Simulation summary

NaTl4In3Br8 (R-3m); r2SCAN+rVV10; distance to the convex hull: 56 meV atom⁻¹; E_coh: 2.82 eV/atom; crystallographic density Dx: 5.48 g cm⁻³; ΔHf (incl. SOC): -0.878 eV/atom